Calculated properties

r2SCAN run on Sc3MgFe8 [R3m] finished: magnetic moment per formula unit = 15.94 μB